DFT results

Sr$_3$Th$_3$NpN$_8$ (No. 166) by r2SCAN shifted to the HSE06 gap => refractive index at long wavelengths 2.47, electronic permittivity 6.11, refractive index at 589 nm 2.66, birefringence at long wavelengths 0.248, birefringence at 589 nm 0.322, onset of direct absorption at 1 per μm 2.71 eV
MgInVO$_4$ (No. 76) by r2SCAN+U shifted to the HSE06 gap => refractive index at long wavelengths 1.93, electronic permittivity 3.72, refractive index at 589 nm 1.98, birefringence at long wavelengths 0.046, birefringence at 589 nm 0.063, Abbe number 18
ordered Rb$_{0.2}$K$_{0.8}$H (No. 12) by r2SCAN shifted to the HSE06 gap => refractive index at long wavelengths 1.59, electronic permittivity 2.51, refractive index at 589 nm 1.63, birefringence at long wavelengths 0.000, birefringence at 589 nm 0.000, Abbe number 18
BaRuVO6 (P312) by r2SCAN shifted to the HSE06 gap => refractive index at long wavelengths 2.40, electronic permittivity 5.78, refractive index at 589 nm 2.71, birefringence at long wavelengths 0.372, birefringence at 589 nm 0.692, onset of direct absorption at 1 per μm 2.32 eV